* Am2Ge2O7 (Fd-3m, #227): DFT-r2SCAN shear elastic modulus 102 GPa, elastic modulus (E) 263 GPa, Poisson's ratio 0.28, volumetric mass density 9.57 g/cm^3, B 202 GPa, elastic anisotropy index Aᵁ 0.02